First-principles data

- Zn2SnF6 in P-31m, electrons: r2SCAN + SOC Seebeck coefficient at 300 K (doping 1e+18 per cm³) -419 μV/K, Seebeck coefficient at 300 K (doping 1e+19 per cm³) -227 μV/K, Seebeck coefficient at 300 K (doping 1e+20 per cm³) -77 μV/K
- CaTaNbO$_6$ in P-31c, no. 163, valence-band holes: HSE06 + SOC Seebeck coefficient at 300 K (doping 1e+18 per cm³) 759 μV/K, Seebeck coefficient at 300 K (doping 1e+19 per cm³) 561 μV/K, Seebeck coefficient at 300 K (doping 1e+20 per cm³) 363 μV/K, Seebeck coefficient at 300 K (doping 1e+21 per cm³) 171 μV/K
- Ag$_2$P$_2$O$_5$F$_2$ in C2/c, no. 15, valence-band holes: HSE06 + SOC Seebeck coefficient at 300 K (doping 1e+18 per cm³) 715 μV/K, Seebeck coefficient at 300 K (doping 1e+19 per cm³) 516 μV/K, Seebeck coefficient at 300 K (doping 1e+20 per cm³) 319 μV/K, Seebeck coefficient at 300 K (doping 1e+21 per cm³) 132 μV/K
- Y$_3$O$_3$S in R-3, no. 148, mobile electrons: r2SCAN + SOC (remark: The undoped crystal's own electrons and holes change the coefficient by 10 μV/K or more up to 10¹⁸ per cm³ at 900 K, and the second set's often at heavier doping and lower temperature too. Those values hang on the gap, and on giving electrons and holes the same relaxation time. r2SCAN usually makes a gap too narrow. HSE06 gives these bands a gap of 1.39 eV) Seebeck coefficient at 300 K (doping 1e+18 per cm³) -452 μV/K, Seebeck coefficient at 300 K (doping 1e+19 per cm³) -263 μV/K, Seebeck coefficient at 300 K (doping 1e+20 per cm³) -124 μV/K, Seebeck coefficient at 300 K (doping 1e+21 per cm³) -34 μV/K
- indium antimonate in P2$_1$/c, no. 14, mobile electrons: r2SCAN + SOC Seebeck coefficient at 300 K (doping 1e+18 per cm³) -310 μV/K, Seebeck coefficient at 300 K (doping 1e+19 per cm³) -133 μV/K, Seebeck coefficient at 300 K (doping 1e+20 per cm³) -35 μV/K
- gallium monosulfide in P-6m2, no. 187, mobile electrons: r2SCAN + SOC Seebeck coefficient at 300 K (doping 1e+18 per cm³) -605 μV/K, Seebeck coefficient at 300 K (doping 1e+19 per cm³) -407 μV/K, Seebeck coefficient at 300 K (doping 1e+20 per cm³) -212 μV/K, Seebeck coefficient at 300 K (doping 1e+21 per cm³) -50 μV/K
- CaBi$_4$S$_7$ in Cm, no. 8, mobile electrons: HSE06 + SOC Seebeck coefficient at 300 K (doping 1e+18 per cm³) -388 μV/K, Seebeck coefficient at 300 K (doping 1e+19 per cm³) -200 μV/K, Seebeck coefficient at 300 K (doping 1e+20 per cm³) -54 μV/K
- rutile platinic oxide in P4$_2$/mnm, no. 136, valence-band holes: r2SCAN + SOC (remark: The undoped crystal's own electrons and holes change the coefficient by 10 μV/K or more up to 10²¹ per cm³ at 300 K, up to 10²¹ at 600 K and up to 10²¹ at 900 K, and the second set's often at heavier doping and lower temperature too. Those values, of which some even have their sign reversed, hang on the overlap, and on giving electrons and holes the same relaxation time. r2SCAN can close a real gap. HSE06 gives these bands a gap of 0.74 eV) Seebeck coefficient at 300 K (doping 1e+18 per cm³) -30 μV/K, Seebeck coefficient at 300 K (doping 1e+19 per cm³) -30 μV/K, Seebeck coefficient at 300 K (doping 1e+20 per cm³) -29 μV/K, Seebeck coefficient at 300 K (doping 1e+21 per cm³) -5 μV/K
- ordered Sr$_{0.75}$Ca$_{0.25}$HfO$_3$ in Pm, no. 6, valence-band holes: HSE06 + SOC Seebeck coefficient at 300 K (doping 1e+18 per cm³) 712 μV/K, Seebeck coefficient at 300 K (doping 1e+19 per cm³) 514 μV/K, Seebeck coefficient at 300 K (doping 1e+20 per cm³) 326 μV/K, Seebeck coefficient at 300 K (doping 1e+21 per cm³) 167 μV/K
- ScSeS in C2/m, no. 12, mobile electrons: r2SCAN + SOC (remark: The undoped crystal's own electrons and holes change the coefficient by 10 μV/K or more up to 10¹⁹ per cm³ at 600 K and up to 10²⁰ at 900 K, and the second set's often at heavier doping and lower temperature too. Those values hang on the gap, and on giving electrons and holes the same relaxation time. r2SCAN usually makes a gap too narrow. HSE06 gives these bands a gap of 0.89 eV) Seebeck coefficient at 300 K (doping 1e+18 per cm³) -487 μV/K, Seebeck coefficient at 300 K (doping 1e+19 per cm³) -293 μV/K, Seebeck coefficient at 300 K (doping 1e+20 per cm³) -120 μV/K, Seebeck coefficient at 300 K (doping 1e+21 per cm³) -34 μV/K
- CaHPO4·2H2O in Cc, electrons: r2SCAN + SOC Seebeck coefficient at 300 K (doping 1e+18 per cm³) -406 μV/K, Seebeck coefficient at 300 K (doping 1e+19 per cm³) -215 μV/K, Seebeck coefficient at 300 K (doping 1e+20 per cm³) -69 μV/K
- layered antiperovskite Li$_7$O$_2$Br$_3$, mobile electrons: HSE06 + SOC Seebeck coefficient at 300 K (doping 1e+18 per cm³) -392 μV/K, Seebeck coefficient at 300 K (doping 1e+19 per cm³) -202 μV/K, Seebeck coefficient at 300 K (doping 1e+20 per cm³) -63 μV/K, Seebeck coefficient at 300 K (doping 1e+21 per cm³) -46 μV/K
- Sr$_5$Ta$_4$O$_{15}$ in P-3m1, no. 164, mobile electrons: HSE06 + SOC Seebeck coefficient at 300 K (doping 1e+18 per cm³) -516 μV/K, Seebeck coefficient at 300 K (doping 1e+19 per cm³) -320 μV/K, Seebeck coefficient at 300 K (doping 1e+20 per cm³) -142 μV/K, Seebeck coefficient at 300 K (doping 1e+21 per cm³) -62 μV/K
- LiAg$_3$O$_2$ in Ibam, no. 72, mobile electrons: HSE06 + SOC Seebeck coefficient at 300 K (doping 1e+18 per cm³) -506 μV/K, Seebeck coefficient at 300 K (doping 1e+19 per cm³) -309 μV/K, Seebeck coefficient at 300 K (doping 1e+20 per cm³) -130 μV/K, Seebeck coefficient at 300 K (doping 1e+21 per cm³) -32 μV/K
- Sr3La4O9 in Cc, holes: r2SCAN + SOC Seebeck coefficient at 300 K (doping 1e+18 per cm³) 703 μV/K, Seebeck coefficient at 300 K (doping 1e+19 per cm³) 505 μV/K, Seebeck coefficient at 300 K (doping 1e+20 per cm³) 307 μV/K, Seebeck coefficient at 300 K (doping 1e+21 per cm³) 115 μV/K
- Ca$_3$Rh(CN)$_3$ in P6$_3$/m, no. 176, valence-band holes: HSE06 + SOC Seebeck coefficient at 300 K (doping 1e+18 per cm³) 753 μV/K, Seebeck coefficient at 300 K (doping 1e+19 per cm³) 555 μV/K, Seebeck coefficient at 300 K (doping 1e+20 per cm³) 356 μV/K, Seebeck coefficient at 300 K (doping 1e+21 per cm³) 157 μV/K
- Li$_4$Sr$_3$Si$_2$N$_6$ in C2/m, no. 12, valence-band holes: r2SCAN + SOC Seebeck coefficient at 300 K (doping 1e+18 per cm³) 585 μV/K, Seebeck coefficient at 300 K (doping 1e+19 per cm³) 387 μV/K, Seebeck coefficient at 300 K (doping 1e+20 per cm³) 194 μV/K, Seebeck coefficient at 300 K (doping 1e+21 per cm³) 47 μV/K
- TeSe$_2$ in R-3m, no. 166, mobile electrons: HSE06 + SOC Seebeck coefficient at 300 K (doping 1e+18 per cm³) -278 μV/K, Seebeck coefficient at 300 K (doping 1e+19 per cm³) -113 μV/K, Seebeck coefficient at 300 K (doping 1e+20 per cm³) -38 μV/K
- AgCuCdGeSe4 in I-4, holes: HSE06 + SOC Seebeck coefficient at 300 K (doping 1e+18 per cm³) 480 μV/K, Seebeck coefficient at 300 K (doping 1e+19 per cm³) 291 μV/K, Seebeck coefficient at 300 K (doping 1e+20 per cm³) 135 μV/K, Seebeck coefficient at 300 K (doping 1e+21 per cm³) 55 μV/K
- ordered AgAlTe$_{0.5}$S$_{1.5}$ in C2, no. 5, mobile electrons: r2SCAN + SOC Seebeck coefficient at 300 K (doping 1e+18 per cm³) -307 μV/K, Seebeck coefficient at 300 K (doping 1e+19 per cm³) -131 μV/K, Seebeck coefficient at 300 K (doping 1e+20 per cm³) -35 μV/K
- La$_2$Si$_3$O$_9$ in P6$_3$/m, no. 176, valence-band holes: r2SCAN + SOC Seebeck coefficient at 300 K (doping 1e+18 per cm³) 702 μV/K, Seebeck coefficient at 300 K (doping 1e+19 per cm³) 504 μV/K, Seebeck coefficient at 300 K (doping 1e+20 per cm³) 308 μV/K, Seebeck coefficient at 300 K (doping 1e+21 per cm³) 122 μV/K
- ordered In$_{1.5}$Ga$_{0.5}$O$_3$ in R-3, no. 148, valence-band holes: r2SCAN + SOC Seebeck coefficient at 300 K (doping 1e+18 per cm³) 767 μV/K, Seebeck coefficient at 300 K (doping 1e+19 per cm³) 569 μV/K, Seebeck coefficient at 300 K (doping 1e+20 per cm³) 370 μV/K, Seebeck coefficient at 300 K (doping 1e+21 per cm³) 168 μV/K
- Bi$_{10}$Mo$_3$O$_{24}$ in C2, no. 5, mobile electrons: r2SCAN + SOC Seebeck coefficient at 300 K (doping 1e+18 per cm³) -645 μV/K, Seebeck coefficient at 300 K (doping 1e+19 per cm³) -447 μV/K, Seebeck coefficient at 300 K (doping 1e+20 per cm³) -253 μV/K, Seebeck coefficient at 300 K (doping 1e+21 per cm³) -83 μV/K
- ordered Mg$_{0.5}$Zn$_{0.5}$O in Pna2$_1$, no. 33, valence-band holes: r2SCAN + SOC Seebeck coefficient at 300 K (doping 1e+18 per cm³) 737 μV/K, Seebeck coefficient at 300 K (doping 1e+19 per cm³) 539 μV/K, Seebeck coefficient at 300 K (doping 1e+20 per cm³) 344 μV/K, Seebeck coefficient at 300 K (doping 1e+21 per cm³) 164 μV/K
- AgGa5Se4S4 in P-42m, electrons: HSE06 + SOC Seebeck coefficient at 300 K (doping 1e+18 per cm³) -296 μV/K, Seebeck coefficient at 300 K (doping 1e+19 per cm³) -123 μV/K, Seebeck coefficient at 300 K (doping 1e+20 per cm³) -45 μV/K
- Ba$_2$Cd$_2$As$_3$ in C2/m, no. 12, valence-band holes: r2SCAN + SOC (remark: The undoped crystal's own electrons and holes change the coefficient by 10 μV/K or more up to 10¹⁹ per cm³ at 600 K and up to 10¹⁹ at 900 K, and the second set's often at heavier doping and lower temperature too. Those values, of which some even have their sign reversed, hang on the gap, and on giving electrons and holes the same relaxation time. r2SCAN usually makes a gap too narrow. HSE06 gives these bands a gap of 0.65 eV) Seebeck coefficient at 300 K (doping 1e+18 per cm³) 480 μV/K, Seebeck coefficient at 300 K (doping 1e+19 per cm³) 283 μV/K, Seebeck coefficient at 300 K (doping 1e+20 per cm³) 97 μV/K, Seebeck coefficient at 300 K (doping 1e+21 per cm³) -8 μV/K
- tripotassium hexafluoroaluminate in Fm-3m, no. 225, valence-band holes: HSE06 + SOC (remark: The holes are so heavy that they may hop rather than move in bands, which the calculation assumes) Seebeck coefficient at 300 K (doping 1e+18 per cm³) 849 μV/K, Seebeck coefficient at 300 K (doping 1e+19 per cm³) 651 μV/K, Seebeck coefficient at 300 K (doping 1e+20 per cm³) 452 μV/K, Seebeck coefficient at 300 K (doping 1e+21 per cm³) 254 μV/K
- LaAg$_2$BiO$_2$Se$_2$ in P4mm, no. 99, valence-band holes: HSE06 + SOC Seebeck coefficient at 300 K (doping 1e+18 per cm³) 646 μV/K, Seebeck coefficient at 300 K (doping 1e+19 per cm³) 448 μV/K, Seebeck coefficient at 300 K (doping 1e+20 per cm³) 253 μV/K, Seebeck coefficient at 300 K (doping 1e+21 per cm³) 89 μV/K
- MgHg2Cd2Te5 in I-4m2, holes: r2SCAN + SOC (remark: The undoped crystal's own electrons and holes change the coefficient by 10 μV/K or more up to 10¹⁸ per cm³ at 600 K and up to 10¹⁹ at 900 K, and the second set's often at heavier doping and lower temperature too. Those values, of which some even have their sign reversed, hang on the gap, and on giving electrons and holes the same relaxation time. r2SCAN usually makes a gap too narrow. HSE06 gives these bands a gap of 0.77 eV) Seebeck coefficient at 300 K (doping 1e+18 per cm³) 454 μV/K, Seebeck coefficient at 300 K (doping 1e+19 per cm³) 267 μV/K, Seebeck coefficient at 300 K (doping 1e+20 per cm³) 110 μV/K, Seebeck coefficient at 300 K (doping 1e+21 per cm³) 29 μV/K
- half-Heusler VRuSb in F-43m, holes: HSE06 + SOC Seebeck coefficient at 300 K (doping 1e+18 per cm³) 623 μV/K, Seebeck coefficient at 300 K (doping 1e+19 per cm³) 426 μV/K, Seebeck coefficient at 300 K (doping 1e+20 per cm³) 237 μV/K, Seebeck coefficient at 300 K (doping 1e+21 per cm³) 80 μV/K
- lanthanum ammonium sulfate in P2$_1$/m, no. 11, valence-band holes: HSE06 + SOC (remark: The holes are so heavy that they may hop rather than move in bands, which the calculation assumes) Seebeck coefficient at 300 K (doping 1e+18 per cm³) 759 μV/K, Seebeck coefficient at 300 K (doping 1e+19 per cm³) 561 μV/K, Seebeck coefficient at 300 K (doping 1e+20 per cm³) 365 μV/K, Seebeck coefficient at 300 K (doping 1e+21 per cm³) 183 μV/K
- In$_2$O(PO$_4$) in P-1, no. 2, mobile electrons: HSE06 + SOC Seebeck coefficient at 300 K (doping 1e+18 per cm³) -483 μV/K, Seebeck coefficient at 300 K (doping 1e+19 per cm³) -288 μV/K, Seebeck coefficient at 300 K (doping 1e+20 per cm³) -118 μV/K, Seebeck coefficient at 300 K (doping 1e+21 per cm³) -28 μV/K